DFT results

* Nb3CN [Fddd]: DFT (r2SCAN) M_tot per f.u. 0.00 μB
* MnFeTe2 [#164]: DFT-PBE (remark: another spin order may be lower) M_tot per f.u. 5.01 μB
* YbBi2O4Cl [#123]: DFT (r2SCAN) M_tot per f.u. 0.00 μB
* WTiV2S8 [#12]: DFT-PBE (remark: another spin order may be lower) M_tot per f.u. 1.05 μB
* CrNiCo4Al2 [#166]: hybrid DFT (HSE06) (remark: another spin order may be lower) M_tot per f.u. 6.10 μB
* BeMn3Se4 [#160]: DFT-PBEsol (remark: not the ground state) M_tot per f.u. 14.52 μB
* Ga4Hf3Ge2O16 [#12]: DFT (r2SCAN) M_tot per f.u. 0.00 μB
* MoSiSe2S2 [#156]: rev-vdW-DF2 M_tot per f.u. 0.00 μB